| compound | space group | system | method | remark | net spin moment [Bohr magnetons per atom] |
|---|---|---|---|---|---|
| tetragonal Ni2Ce3O6 | I4/mmm, tetragonal | - | PBEsol+U | - | 0.36 |
| tetragonal FeCuS2 | I-4, tetragonal | ε_[001] = +1.5%, uniaxial | optB88-vdW | - | 0.00 |
| orthorhombic TaMnBa2O6 | Pnma, orthorhombic | - | r2SCAN+U | - | 0.00 |
| CoAs2O6 | P-31m | (10-11) surface, 9.1 Å film | HISS | not the ground state | 0.33 |
| rhombohedral Ni16MgLa2 | R3m, rhombohedral | - | r2SCAN meta-GGA | - | 0.37 |
| tetragonal MoMg2O4 | P4122, tetragonal | - | r2SCAN+U | - | 0.00 |
| Rb2Te2 | P-62m | - | r2SCAN+D3 | - | 0.00 |
| cubic AlMn2Mo | Fm-3m, cubic | - | PBEsol+SOC | doubtful | 1.07 |
| tetragonal Pd4Mn | I4/m, tetragonal | - | vdW-DF-C09 | not the ground state | 0.95 |
| tetragonal Zn3Fe4 | I4/mmm, tetragonal | - | r2SCAN meta-GGA | - | 0.00 |
| tetragonal Al4CoFe | P4/mmm, tetragonal | - | r2SCAN meta-GGA | - | 0.26 |
| LiFe(SO4)F | C2/c | - | r2SCAN+U | - | 0.00 |
| tetragonal CaSiO3 perovskite | I4/mcm, tetragonal | - | HSE06 hybrid DFT | - | 0.00 |
| Ni8CoRh15O32 | Cm | - | r2SCAN+U | the magnetic order is undecided | 0.00 |
| cubic BiAuCa | F-43m, cubic | - | r2SCAN+rVV10 | - | 0.00 |
| tetragonal CoHf4Ge | P4/mcc, tetragonal | - | r2SCAN meta-GGA | - | 0.01 |